Simulation summary

Crystal & Space group & Case & Method & Result \\
\hline
C & Fd-3m & Be on C's site next to Be on C's site & DFT (r2SCAN) & complex binding energy (energy released on pairing) for Be$_{\mathrm{C}}$[0] + Be$_{\mathrm{C}}$[+1] -> (Be$_{\mathrm{C}}$–Be$_{\mathrm{C}}$)[+1] 2.83 eV; complex binding energy (energy released on pairing) for Be$_{\mathrm{C}}$[0] + Be$_{\mathrm{C}}$[0] -> (Be$_{\mathrm{C}}$–Be$_{\mathrm{C}}$)[0] 2.73 eV; complex binding energy (energy released on pairing) for Be$_{\mathrm{C}}$[-1] + Be$_{\mathrm{C}}$[0] -> (Be$_{\mathrm{C}}$–Be$_{\mathrm{C}}$)[-1] 2.64 eV; complex binding energy (energy released on pairing) for Be$_{\mathrm{C}}$[-1] + Be$_{\mathrm{C}}$[-1] -> (Be$_{\mathrm{C}}$–Be$_{\mathrm{C}}$)[-2] 1.95 eV \\
CaMoO$_8$P$_2$ & C2/m, monoclinic & - & r²SCAN+U & mean Mo spin magnetic moment including the spin polarization it induces 2 Bohr magnetons \\